formula  symmetry  method  result
BiNaO2  R-3m  r2SCAN  cell volume (hexagonal axes, Z = 3) 180.4 Å³
LaNaGeSe4  P21  r²SCAN+rVV10  cell volume (14 atoms) 380.0 Å³
KSbTeSe  Pbcm  vdW-DF-cx  cell volume 517.0 Å³; number of atoms in the cell 16
Ga2In3Sb3As2  Imm2  LDA  cell volume 576.1 Å³; number of formula units Z 2